KScSnF6 (P3) by DFT (r2SCAN) → cell volume (9 atoms) 143.7 Å³, volume per atom 15.97 Å³
AuGaCl4 (C2/m, monoclinic) by PBE+D3(BJ) → unit-cell volume 282.3 Å³, number of atoms in the cell 12
Sc4CP2 (Pbam, orthorhombic) by DFT (r2SCAN) → unit cell volume (Z = 2) 250.6 Å³, volume per atom 17.90 Å³
CoNi3Si4 (R3, rhombohedral) by DFT (PBEsol) → volume of the conventional unit cell (hexagonal axes, Z = 3) 262.1 Å³
ordered Sn1.5Si0.5C3 (R3m, rhombohedral) by DFT (PBEsol) → cell volume V (hexagonal axes, 30 atoms) 388.4 Å³
C10H6O2 (P-1, triclinic) by HSE06+D3 → cell volume 366.0 Å³, number of atoms in the cell 36, volume per atom 10.17 Å³
Li2AuGa (F-43m) by PET-OMAD-S (machine-learned potential) → unit-cell volume 231.1 Å³, number of formula units Z 4
CaGeIn4Se8 (R3m, rhombohedral) by DFT (r2SCAN) → unit-cell volume (hexagonal axes) 1168 Å³, number of formula units Z 3, volume per atom 27.80 Å³
TaVF (Cm, monoclinic) by DFT (PBEsol) → volume of the unit cell 80.08 Å³, number of atoms in the cell 6, volume per atom 13.35 Å³
Pt7Ag (Fm-3m, cubic) by GFN1-xTB (tight binding) → volume of the conventional unit cell 552.4 Å³, number of formula units Z 4
rock-salt CsCl (Fm-3m) by DFT (PBEsol) → conventional cell volume 326.8 Å³, number of formula units Z 4, volume per atom 40.85 Å³
RbK2YI6 (R-3) by hybrid DFT (HSE06) → unit cell volume (hexagonal axes, 30 atoms) 1522 Å³, volume per atom 50.72 Å³